crystal; space group; method; G_Hill [GPa]; aggregate Young's modulus Y (VRH) [GPa]; C11 [GPa]; C12 [GPa]; C13 [GPa]; C33 [GPa]
In2BaP2; R-3m; DFT-PBEsol; 32.53; 81.03; 101.7; 23.57; 31.72; 100.3